Computed values

Task: estimate the DFT (r2SCAN) result for Nd6Pd13Zn4 [Im-3m].
Answer: PDOS(EF) of neodymium 5d orbitals per eV per atom of Nd 0.59, PDOS(EF) of palladium 4d orbitals per eV per atom of Pd 0.098 and PDOS(EF) of zinc 3d orbitals per eV per atom of Zn 0.006

Task: estimate the r²SCAN+rVV10 result for Cs4AuI7 [C2/m].
Answer: PDOS(EF) of gold 5d orbitals per eV per atom of Au 0.38 and PDOS(EF) of iodine 5p orbitals per eV per atom of I 0.18

Task: estimate the DFT (r2SCAN) result for Y3CoSn [P21/m].
Answer: PDOS(EF) of yttrium 4d orbitals per eV per atom of Y 0.51, PDOS(EF) of cobalt 3d orbitals per eV per atom of Co 0.22, PDOS(EF) of tin 5s orbitals per eV per atom of Sn 0.010 and PDOS(EF) of tin 5p orbitals per eV per atom of Sn 0.14

Q: What does DFT (r2SCAN) give for CoZn4 [I4/mmm]?
A: The PDOS(EF) of cobalt 3d orbitals per eV per atom of Co is 0.39 and the PDOS(EF) of zinc 3d orbitals per eV per atom of Zn is 0.007.

Q: What does DFT (r2SCAN) give for PdCu3Ga8 [Pm-3m]?
A: The PDOS(EF) of palladium 4d orbitals per eV per atom of Pd is 0.13, the PDOS(EF) of copper 3d orbitals per eV per atom of Cu is 0.094, the PDOS(EF) of gallium 4s orbitals per eV per atom of Ga is 0.080 and the PDOS(EF) of gallium 4p orbitals per eV per atom of Ga is 0.28.

Task: estimate the DFT (r2SCAN) result for Ni2RuPtAl4 [R-3m].
Answer: PDOS(EF) of nickel 3d orbitals per eV per atom of Ni 0.90, PDOS(EF) of ruthenium 4d orbitals per eV per atom of Ru 0.86, PDOS(EF) of platinum 5d orbitals per eV per atom of Pt 0.60 and PDOS(EF) of aluminum 3p orbitals per eV per atom of Al 0.33

Task: estimate the DFT (r2SCAN) result for Sc2RuInC [P4/mmm].
Answer: PDOS(EF) of scandium 3d orbitals per eV per atom of Sc 0.57, PDOS(EF) of ruthenium 4d orbitals per eV per atom of Ru 0.83, PDOS(EF) of indium 5s orbitals per eV per atom of In 0.063, PDOS(EF) of indium 5p orbitals per eV per atom of In 0.29 and PDOS(EF) of carbon 2p orbitals per eV per atom of C 0.17

Q: What does DFT (r2SCAN) give for Sr2MgPt2 [Immm]?
A: The PDOS(EF) of strontium 4d orbitals per eV per atom of Sr is 0.46 and the PDOS(EF) of platinum 5d orbitals per eV per atom of Pt is 0.16.

Q: What does DFT (r2SCAN) give for La2GdMg3Pt2Au [Amm2]?
A: The PDOS(EF) of lanthanum 5d orbitals per eV per atom of La is 1.13, the PDOS(EF) of lanthanum 4f orbitals per eV per atom of La is 0.13, the PDOS(EF) of gadolinium 5d orbitals per eV per atom of Gd is 1.07, the PDOS(EF) of gadolinium 4f orbitals per eV per atom of Gd is 0.061, the PDOS(EF) of platinum 5d orbitals per eV per atom of Pt is 0.15 and the PDOS(EF) of gold 5d orbitals per eV per atom of Au is 0.056.

Task: estimate the DFT (r2SCAN) result for MgIrPd2B [P4/mmm].
Answer: PDOS(EF) of iridium 5d orbitals per eV per atom of Ir 0.14, PDOS(EF) of palladium 4d orbitals per eV per atom of Pd 0.097 and PDOS(EF) of boron 2p orbitals per eV per atom of B 0.042

Q: What does DFT (r2SCAN) give for delta-niobium nitride?
A: The PDOS(EF) of niobium 4d orbitals per eV per atom of Nb is 0.69 and the PDOS(EF) of nitrogen 2p orbitals per eV per atom of N is 0.13.

Q: What does DFT (r2SCAN) give for VCr3Ga2C2 [P3m1]?
A: The PDOS(EF) of vanadium 3d orbitals per eV per atom of V is 1.11, the PDOS(EF) of chromium 3d orbitals per eV per atom of Cr is 0.98, the PDOS(EF) of gallium 4s orbitals per eV per atom of Ga is 0.035, the PDOS(EF) of gallium 4p orbitals per eV per atom of Ga is 0.12 and the PDOS(EF) of carbon 2p orbitals per eV per atom of C is 0.097.

Task: estimate the DFT (r2SCAN) result for ZrMo3Fe8 [P3m1].
Answer: PDOS(EF) of zirconium 4d orbitals per eV per atom of Zr 0.49, PDOS(EF) of molybdenum 4d orbitals per eV per atom of Mo 0.85 and PDOS(EF) of iron 3d orbitals per eV per atom of Fe 0.46

Q: What does DFT (r2SCAN) give for La2Au4InSn3 [P-4m2]?
A: The PDOS(EF) of tin 5p orbitals per eV per atom of Sn is 0.31.

Task: estimate the DFT (r2SCAN) result for La5Pd5Au2 [C2/m].
Answer: PDOS(EF) of lanthanum 5d orbitals per eV per atom of La 0.93, PDOS(EF) of lanthanum 4f orbitals per eV per atom of La 0.092, PDOS(EF) of palladium 4d orbitals per eV per atom of Pd 0.12 and PDOS(EF) of gold 5d orbitals per eV per atom of Au 0.057

Task: estimate the DFT (r2SCAN) result for Ba5Ca [C2/m].
Answer: PDOS(EF) of barium 5d orbitals per eV per atom of Ba 0.59 and PDOS(EF) of calcium 3d orbitals per eV per atom of Ca 0.35

Task: estimate the DFT (r2SCAN) result for KMnTc2O8 [P-3m1].
Answer: PDOS(EF) of manganese 3d orbitals per eV per atom of Mn 0.33, PDOS(EF) of technetium 4d orbitals per eV per atom of Tc 1.21 and PDOS(EF) of oxygen 2p orbitals per eV per atom of O 0.26

Task: estimate the DFT (r2SCAN) result for LaIrCu4 [Cmmm].
Answer: PDOS(EF) of lanthanum 5d orbitals per eV per atom of La 0.43, PDOS(EF) of lanthanum 4f orbitals per eV per atom of La 0.054, PDOS(EF) of iridium 5d orbitals per eV per atom of Ir 0.35 and PDOS(EF) of copper 3d orbitals per eV per atom of Cu 0.067

Q: What does DFT (r2SCAN) give for Sc8NiGa3 [P63mc]?
A: The PDOS(EF) of scandium 3d orbitals per eV per atom of Sc is 0.55, the PDOS(EF) of nickel 3d orbitals per eV per atom of Ni is 0.22, the PDOS(EF) of gallium 4s orbitals per eV per atom of Ga is 0.004 and the PDOS(EF) of gallium 4p orbitals per eV per atom of Ga is 0.14.

Task: estimate the r²SCAN+U result for Ba3Fe2ZrO9 [P-3m1].
Answer: PDOS(EF) of barium 5d orbitals per eV per atom of Ba 0.002, PDOS(EF) of iron 3d orbitals per eV per atom of Fe 0.073, PDOS(EF) of zirconium 4d orbitals per eV per atom of Zr 0.013 and PDOS(EF) of oxygen 2p orbitals per eV per atom of O 0.11

Task: estimate the DFT (r2SCAN) result for Y8RhZn2 [C2/m].
Answer: PDOS(EF) of yttrium 4d orbitals per eV per atom of Y 0.66, PDOS(EF) of rhodium 4d orbitals per eV per atom of Rh 0.31 and PDOS(EF) of zinc 3d orbitals per eV per atom of Zn 0.013

Q: What does DFT (r2SCAN) give for HfNiAu [I4mm]?
A: The PDOS(EF) of hafnium 5d orbitals per eV per atom of Hf is 0.42, the PDOS(EF) of nickel 3d orbitals per eV per atom of Ni is 0.25 and the PDOS(EF) of gold 5d orbitals per eV per atom of Au is 0.036.

Q: What does DFT (r2SCAN) give for Ba2Zn3InGa4 [P-4m2]?
A: The PDOS(EF) of barium 5d orbitals per eV per atom of Ba is 0.48, the PDOS(EF) of zinc 3d orbitals per eV per atom of Zn is 0.013, the PDOS(EF) of indium 5s orbitals per eV per atom of In is 0.032, the PDOS(EF) of indium 5p orbitals per eV per atom of In is 0.20, the PDOS(EF) of gallium 4s orbitals per eV per atom of Ga is 0.037 and the PDOS(EF) of gallium 4p orbitals per eV per atom of Ga is 0.47.

Q: What does r²SCAN+rVV10 give for Sr4As3 [I-43d]?
A: The PDOS(EF) of strontium 4d orbitals per eV per atom of Sr is 0.32, the PDOS(EF) of arsenic 4s orbitals per eV per atom of As is 0.007 and the PDOS(EF) of arsenic 4p orbitals per eV per atom of As is 1.59.